{"compound": "orthorhombic BiAlO3", "space_group": "Pcca, #54", "system": "at 300 kelvin", "method": "r2SCAN", "phonon thermal conductivity [W/m-K]": 4.4, "monoisotopic lattice thermal conductivity [W/m-K]": 4.4, "lattice thermal conductivity at a grain size of 100 nm [W/m-K]": 3.3, "lattice component of thermal diffusivity [mm²/s]": 1.9, "constant-volume volumetric heat capacity ρc_v [MJ/(m³ K)]": 2.32, "heat-capacity-weighted anharmonic linewidth-to-frequency ratio in percent": 2.1}
{"compound": "triclinic KEuMo2O8", "space_group": "P-1, #2", "system": "at 600 kelvin", "method": "r2SCAN", "κ_L,a [W/m-K]": 1.2, "b-axis lattice thermal conductivity [W/m-K]": 1.2, "lattice thermal conductivity along [001] [W/m-K]": 0.86}
{"compound": "triclinic YMnGeO5", "space_group": "P-1, #2", "system": "at 300 kelvin", "method": "r2SCAN+U", "phonon thermal conductivity [W/m-K]": 3.9, "monoisotopic lattice thermal conductivity [W/m-K]": 3.9, "lattice thermal conductivity at a grain size of 100 nm [W/m-K]": 3.0, "lattice component of thermal diffusivity [mm²/s]": 1.5, "constant-volume volumetric heat capacity ρc_v [MJ/(m³ K)]": 2.62, "heat-capacity-weighted anharmonic linewidth-to-frequency ratio in percent": 2.2}
{"compound": "SrCu2GeSe4", "space_group": "Ama2", "system": "at 300 K", "method": "r2SCAN", "phonon thermal conductivity [W/m-K]": 1.3, "monoisotopic lattice thermal conductivity [W/m-K]": 1.3, "lattice thermal conductivity at a grain size of 100 nm [W/m-K]": 0.96, "lattice component of thermal diffusivity [mm²/s]": 0.79, "constant-volume volumetric heat capacity ρc_v [MJ/(m³ K)]": 1.66, "heat-capacity-weighted anharmonic linewidth-to-frequency ratio in percent": 4.4}
{"compound": "hexagonal BaAl(BO3)F2", "space_group": "P-62c, #190", "system": "at 300 kelvin", "method": "r2SCAN", "κ_L,a [W/m-K]": 3.2, "b-axis lattice thermal conductivity [W/m-K]": 3.2, "lattice thermal conductivity along [001] [W/m-K]": 2.8}
{"compound": "tetragonal Na4NpO5", "space_group": "I4/m, #87", "system": "at 600 kelvin", "method": "r2SCAN", "κ_L,a [W/m-K]": 2.4, "b-axis lattice thermal conductivity [W/m-K]": 2.4, "lattice thermal conductivity along [001] [W/m-K]": 3.6}
{"compound": "monoclinic KNaZnO2", "space_group": "C2/c, #15", "system": "at 300 kelvin", "method": "r2SCAN", "κ_L,a [W/m-K]": 1.9, "b-axis lattice thermal conductivity [W/m-K]": 1.0, "lattice thermal conductivity along [001] [W/m-K]": 2.2}
{"compound": "monoclinic GdO2", "space_group": "C2/m, #12", "system": "at 300 kelvin", "method": "r2SCAN", "κ_L,a [W/m-K]": 13, "b-axis lattice thermal conductivity [W/m-K]": 13, "lattice thermal conductivity along [001] [W/m-K]": 10}
{"compound": "tetragonal CdBeSe2", "space_group": "I-42d, #122", "system": "at 600 kelvin", "method": "r2SCAN", "κ_L,a [W/m-K]": 3.4, "b-axis lattice thermal conductivity [W/m-K]": 3.4, "lattice thermal conductivity along [001] [W/m-K]": 2.8}
{"compound": "orthorhombic Na2Zn2Si2O7", "space_group": "Ama2, #40", "system": "at 600 kelvin", "method": "r2SCAN", "phonon thermal conductivity [W/m-K]": 1.5, "monoisotopic lattice thermal conductivity [W/m-K]": 1.5, "lattice thermal conductivity at a grain size of 100 nm [W/m-K]": 1.4, "lattice component of thermal diffusivity [mm²/s]": 0.50, "constant-volume volumetric heat capacity ρc_v [MJ/(m³ K)]": 3.02, "heat-capacity-weighted anharmonic linewidth-to-frequency ratio in percent": 6.5}
{"compound": "orthorhombic Sr3SiP4", "space_group": "Pnma, #62", "system": "at 300 kelvin", "method": "r2SCAN", "κ_L,a [W/m-K]": 1.9, "b-axis lattice thermal conductivity [W/m-K]": 2.2, "lattice thermal conductivity along [001] [W/m-K]": 1.4}
{"compound": "triclinic Sr4HfZr3O12", "space_group": "P-1, #2", "system": "at 300 kelvin", "method": "r2SCAN", "phonon thermal conductivity [W/m-K]": 3.7, "monoisotopic lattice thermal conductivity [W/m-K]": 3.7, "lattice thermal conductivity at a grain size of 100 nm [W/m-K]": 2.8, "lattice component of thermal diffusivity [mm²/s]": 1.5, "constant-volume volumetric heat capacity ρc_v [MJ/(m³ K)]": 2.46, "heat-capacity-weighted anharmonic linewidth-to-frequency ratio in percent": 3.0}
{"compound": "orthorhombic K3Cu2O4", "space_group": "Cmcm, #63", "system": "at 600 kelvin", "method": "r2SCAN", "phonon thermal conductivity [W/m-K]": 1.4, "monoisotopic lattice thermal conductivity [W/m-K]": 1.4, "lattice thermal conductivity at a grain size of 100 nm [W/m-K]": 1.3, "lattice component of thermal diffusivity [mm²/s]": 0.58, "constant-volume volumetric heat capacity ρc_v [MJ/(m³ K)]": 2.40, "heat-capacity-weighted anharmonic linewidth-to-frequency ratio in percent": 6.9}
{"compound": "monoclinic InAl2As3", "space_group": "Cc, #9", "system": "at 600 kelvin", "method": "r2SCAN+rVV10", "κ_L,a [W/m-K]": 9.6, "b-axis lattice thermal conductivity [W/m-K]": 8.1, "lattice thermal conductivity along [001] [W/m-K]": 8.9}
{"compound": "beta-Y2Si2O7", "system": "at 600 kelvin", "method": "r2SCAN", "phonon thermal conductivity [W/m-K]": 4.0, "monoisotopic lattice thermal conductivity [W/m-K]": 4.0, "lattice thermal conductivity at a grain size of 100 nm [W/m-K]": 3.2, "lattice component of thermal diffusivity [mm²/s]": 1.4, "constant-volume volumetric heat capacity ρc_v [MJ/(m³ K)]": 2.81, "heat-capacity-weighted anharmonic linewidth-to-frequency ratio in percent": 4.0}
{"compound": "trigonal SrNiCoF6", "space_group": "P-31c, #163", "system": "at 300 kelvin", "method": "r2SCAN+U", "phonon thermal conductivity [W/m-K]": 3.8, "monoisotopic lattice thermal conductivity [W/m-K]": 3.8, "lattice thermal conductivity at a grain size of 100 nm [W/m-K]": 3.0, "lattice component of thermal diffusivity [mm²/s]": 1.5, "constant-volume volumetric heat capacity ρc_v [MJ/(m³ K)]": 2.55, "heat-capacity-weighted anharmonic linewidth-to-frequency ratio in percent": 2.9}